Computed values

La4Ni3Ge (Pmm2) by DFT-r2SCAN => bulk modulus 59 GPa
intermetallic La2MgAg4Ga3 (P-4m2, no. 115) by DFT-r2SCAN => bulk modulus 74 GPa
GaAlO3 (gallium aluminum oxide) (Pna21, no. 33) by DFT-r2SCAN => bulk modulus 210 GPa
Hf6PtAlSb (hafnium platinum aluminum antimonide) (P-6, no. 174) by DFT-r2SCAN => bulk modulus 134 GPa
MoSnS3Te (P3m1, no. 156) by rVV10 => bulk modulus 33 GPa
rutile MgF2 (P42/mnm, no. 136) by DFT-r2SCAN => bulk modulus 105 GPa [expt.: bulk modulus 99.57 GPa (rutile, polycrystal, 298 K, isothermal, ultrasonic pulse)]
Ti5AlTe2 (I4/mcm) by DFT-r2SCAN => bulk modulus 123 GPa
AlCr6Si2B6 (Cmmm, no. 65) by DFT-r2SCAN => bulk modulus 254 GPa
YB12 (yttrium boride) (Fm-3m, no. 225) by DFT-r2SCAN => bulk modulus 223 GPa
Ta3BN (Cmcm, no. 63) by DFT-r2SCAN => bulk modulus 296 GPa
intermetallic La4Ir2Ag (R-3m, no. 166) by r²SCAN+rVV10 => bulk modulus 34 GPa
ZnAl4As4Te (R3m), on the lattice of ZnAl4As4Se by DFT-HSE06 => bulk modulus 83 GPa
CdRb2GeTe4 (I-42m, no. 121) by PET-OMAD-S (machine-learned potential) => bulk modulus 18 GPa
Y2Si2S7 (C2/m, no. 12) by SevenNet-l3i5 (machine-learned potential) => bulk modulus 53 GPa
Cr2GaC (chromium gallium carbide) (P63/mmc, no. 194) by optB88-vdW => bulk modulus 166 GPa [expt.: bulk modulus 188 GPa (MAX phase)]
zinc-blende CdSe (F-43m) by MS2 => bulk modulus 51 GPa [expt.: CdSe (P63mc): bulk modulus 55 GPa]